PbBrF (No. 129); r2SCAN+rVV10; magnetization M: 0.00 μB per atom
cobalt fluoride Co₃F₈ (No. 3); r2SCAN+U; site magnetic moment (max.): 3.08 μB; μ_0M_s: 0.00 T; energy of the lowest non-ferromagnetic order relative to the ferromagnetic state: -37 meV per magnetic atom